r²SCAN+U run on franklinite (ZFO), neutral O monovacancy, O-rich chemical potentials finished: ΔEf = 4.4 eV
HSE06 + spin-orbit coupling run on Al0.8125Ga0.1875P/GaP on Al0.8125Ga0.1875P(001) finished: CBO (GaP − Al0.8125Ga0.1875P) = 0.423 eV, VBO (Al0.8125Ga0.1875P − GaP) = -0.505 eV, computed band gap Eg of Al0.8125Ga0.1875P = 2.245 eV, computed band gap Eg of GaP = 2.163 eV
r²SCANh run on Bi5 Fe2 O12 (P1, No. 1) finished: cell volume per atom = 14 Å^3/atom
HSE06 run on Ge1 Mg1 Na2 O4 (Pc, No. 7) finished: computed energy band gap = 5.2 eV
r²SCAN shifted to the HSE06 gap run on Li4 Pu3 S8 Y1 (R-3m, No. 166) finished: computed E_onset − Eg = 0.10 eV, α_dir(589 nm) = 0.00 per μm, photovoltaic efficiency limit of a 0.5 μm film from direct optical transitions = 18.9 %
r²SCAN+rVV10 run on Sn2Ge2SSe3 (R3m) finished: cell volume per atom = 24 Å^3/atom
r2SCAN run on Cr4 Cu1 Se8 Sn1 (F-43m, No. 216) finished: Cu magnetic moment = -0.09 μ_B, Cr magnetic moment = 2.97 μ_B
HSE06 run on Cu2 Nb1 Pt1 (P4/mmm, No. 123) finished: lowest Γ-point phonon frequency excluding acoustic modes (imaginary reported as negative) = 73.32 cm-1
r2SCAN run on Co1 Fe5 Ir6 (C2/m, No. 12), 193Ir Mössbauer effect finished: ⟨δ⟩ relative to Ir metal = 0.48 mm/s
HSE06 + spin-orbit coupling run on interface of AlGaN (Al fraction 0.3125) with AlGaN (Al fraction 0.4375) on GaN(0001) finished: CBO (Al0.4375Ga0.5625N − Al0.3125Ga0.6875N) = 0.167 eV, computed band gap Eg of Al0.3125Ga0.6875N = 3.80 eV, computed band gap Eg of Al0.4375Ga0.5625N = 4.00 eV
r2SCAN run on Al1 Au6 La2 (P-3m1, No. 164), under uniaxial strain of -1.6% in the [0001] direction (remark: doubtful) finished: total energy per atom referenced to zero strain = 1.088 meV/atom
HSE06 run on PbFCl-type NdSeF, mobile electrons finished: thermoelectric power at 300 K and a carrier density of 1e+18 cm⁻³ = -381 uV/K, thermoelectric power at 300 K and a carrier density of 1e+19 cm⁻³ = -193 uV/K, thermoelectric power at 300 K and a carrier density of 1e+20 cm⁻³ = -58 uV/K
r²SCAN+U run on Mo1 O5 Y2 (Pnma, No. 62) finished: net magnetic moment μ = 0.2 μB per atom
r²SCAN and r²SCAN+rVV10 run on In3AsTeSe2 (Cm) finished: maximum Pockels coefficient r_max = 8.80 pm/V, largest product of the cubed refractive index and the Pockels coefficient = 218 pm/V, maximum electro-optic figure of merit n³r/ε (ε along the field) = 15.2 pm/V
r2SCAN run on Ge3 Ni4 Ti1 Y2 (P-4m2, No. 115) finished: volume dependence of the magnetic moment, ∂ln m/∂ln V = 1.84, bulk modulus B = 132 GPa
r2SCAN run on Ag1 Al2 Cu1 S4 (I-42m, No. 121), (001) biaxial strain, ε = +1% finished: effective mass of electrons = 0.25 m0
rVV10 run on Ge2 S3 Te1 (P3m1, No. 156), fixed Hf2S3Te cell finished: computed energy band gap = 0.0 eV
r²SCAN-L run on BaNiF6 (R-3m), +1.5% biaxial strain in the (0001) plane finished: computed energy band gap = 1.7 eV
r2SCAN run on MgPd/diamond(111) Schottky contact finished: specific interface energy γi = 3.60 J m-2
r2SCAN run on Ca1 Cu2 In3 (P6/mmm, No. 191) finished: unscreened Drude plasma energy = 5.90 eV, minimum unscreened plasma energy over polarizations = 5.84 eV, first (lowest) plasmon energy = 11.71 eV, plasmonic quality factor −ε1/ε2 at 633 nm = 0.44, solar-weighted absorptance of an optically thick sample = 32 %, visible light transmittance of a 10 nm film = 24 %
r2SCAN run on As2 Pd4 Sn1 Sr1 (P4/mmm, No. 123) finished: bare plasma frequency ωpl = 4.54 eV, rms Fermi velocity ⟨v_F²⟩^(1/2) = 6.35 ×10⁵ m/s, ρ·λ = 15.4 ×10⁻¹⁶ Ω m², lowest plasma frequency ωp = 3.74 eV, maximum plasma frequency = 4.90 eV, figure of merit ρλ along the optimal transport axis = 13.3 ×10⁻¹⁶ Ω m²
HSE06 run on YInSe3 (R3m) finished: computed energy band gap = 1.5 eV
r²SCAN+U run on Fe2 K4 O5 (P21/c, No. 14), at 300 kelvin finished: phonon thermal conductivity (κph) = 1.9 W/mK, κ_lat without phonon-isotope scattering = 1.9 W/mK, κph with boundary scattering for 100 nm grains = 1.6 W/mK, thermal diffusivity due to phonons = 0.91 mm²/s, constant-volume volumetric heat capacity ρc_v = 2.11 MJ/(m³ K), heat-capacity-weighted anharmonic linewidth (% of frequency) = 3.4
r²SCANh run on C2 Co1 Lu1 (Amm2, No. 38) finished: formation energy from the elements = -0.3 eV/atom
r²SCAN+rVV10 run on InBr (indium monobromide) (Cmcm, No. 63) finished: avg. Bader charge (In) = 0.69 e, avg. Bader charge (Br) = -0.69 e
r²SCAN-L run on Al1 Ga3 Ir4 (P4/mmm, No. 123) finished: formation energy from the elements = -0.5 eV/atom
r2SCAN run on Al8 Cr1 (I4/mmm, No. 139) finished: spontaneous magnetization = 0.27 T, Fermi-level spin polarization = 8 %
r2SCAN run on Nb1 Pd6 V1 (P4/mmm, No. 123) (remark: metallic, and in good metals electrons carry most of the heat) finished: bulk/shear modulus ratio = 2.14, longitudinal elastic wave velocity (vl) = 5.38 km s⁻¹, transverse sound velocity = 2.89 km s⁻¹, Debye-averaged speed of sound = 3.22 km s⁻¹, Debye temperature = 388 K, glass limit of κ_lat = 1.0 W/mK
SevenNet-l3i5 (machine-learned potential) run on Ta5VPtSb (Pmm2) (remark: without LO-TO splitting) finished: maximum zone-center phonon frequency (no LO-TO splitting) = 230 cm-1
r²SCAN+rVV10 run on cubic Co2MnGa(100)/cubic Cu(100) finished: work of separation per unit area = 3.36 J m-2, shortest interfacial contact distance = 2.34 Å, contact potential difference Φ(Co2MnGa) − Φ(Cu) = -0.210 eV
r2SCAN run on chalcopyrite Ga2AsP finished: vibrational Helmholtz energy A_vib at 50 K = 40 meV/atom, vibrational Helmholtz energy A_vib at 100 K = 37 meV/atom, vibrational Helmholtz energy A_vib at 200 K = 22 meV/atom, vibrational Helmholtz energy A_vib at 298 K = -4 meV/atom, vibrational Helmholtz energy A_vib at 600 K = -122 meV/atom, vibrational Helmholtz energy A_vib at 1000 K = -338 meV/atom
HSE06 run on Ca2 Cu4 Se1 Te3 (Cm, No. 8) finished: formation energy from the elements = -0.9 eV/atom